Computed values

PBEsol+DMFT gives PtRh2Ga (space group Cmmm) a Sommerfeld parameter γ of 8.004 mJ/(mol K²).